Compound	Space group	Method	Bulk interlayer spacing [Å]	d_min (interlayer, atom to atom) [Å]
orthorhombic elemental phosphorus	Cmce, orthorhombic	r2SCAN+rVV10	5.35	3.71